DFT (PBEsol) predicts that Al5P2As2Sb (No. 119) has a lowest zone-center optical phonon frequency (negative if imaginary) of 58.52 1/cm, a mean coefficient of linear thermal expansion at T = 300 K of 2.732 ppm/°C, an average Grüneisen parameter at 300 K of 0.382, a constant-pressure heat capacity (Cp) at 300 K of 217.4 J/(mol K) and an entropy (298.15 K) of 271.6 J/(mol K).
PET-OMAD-S (machine-learned potential) predicts that CaAs2O6 (No. 162) has a lowest zone-center optical phonon frequency (negative if imaginary) of 178.4 1/cm, a mean coefficient of linear thermal expansion at T = 300 K of 6.987 ppm/°C, an average Grüneisen parameter at 300 K of 0.914, a constant-pressure heat capacity (Cp) at 300 K of 160.56 J/(mol K) and an entropy (298.15 K) of 146.34 J/(mol K).